Crystal; Space group; Case; Functional; Result
Ca4As3; Pbam, #55; Va_As center, 4f position, fractional coordinates 0, 0.5, 0.12, optimal growth conditions for forming this defect; r²SCAN+rVV10 with HSE06 band edges; formation energy in the +1 charge state with the Fermi level at the valence band maximum 0.68 eV
TmAgSe2; P212121, #19; Va_Ag center, in the growth limit that most favours this defect; r²SCAN with HSE06 band edges; "formation energy in the 0 charge state with the Fermi level at the valence band maximum 0.61 eV; formation energy in the -1 charge state with the Fermi level at the valence band maximum 0.64 eV"